{"compound": "tetragonal MgZnIn2", "space_group": "P4/mmm", "method": "r²SCAN", "unscreened free-carrier plasma energy ħω_p [eV]": 9.88, "minimum Drude plasma frequency over polarization directions [eV]": 9.48, "lowest bulk plasmon energy [eV]": 11.51, "plasmonic quality factor −ε_1/ε_2 at 633 nm": 2.4, "absorptance averaged over the solar spectrum in the opaque limit [%]": 12, "VLT (10 nm film) [%]": 14}
{"compound": "Y6NiS4", "space_group": "Cmcm", "method": "r²SCAN", "plasma frequency [eV]": 2.70, "Fermi-surface rms average of v_F [×10⁵ m/s]": 3.70, "electrical resistivity times electron MFP [×10⁻¹⁶ Ω m²]": 26.8, "ω_p,min [eV]": 1.88, "maximum plasma frequency [eV]": 3.30, "ρλ product along the best axis [×10⁻¹⁶ Ω m²]": 18.6}
{"compound": "K6O3F", "space_group": "P21/m", "method": "HSE06", "calculated band-gap energy [eV]": 0.0}
{"compound": "hexagonal AuIn6Ge2", "space_group": "P-62m", "method": "r²SCAN", "mean net atomic charge of Au from Bader analysis [e]": -1.08, "mean net atomic charge of In from Bader analysis [e]": 0.37, "mean net atomic charge of Ge from Bader analysis [e]": -0.58}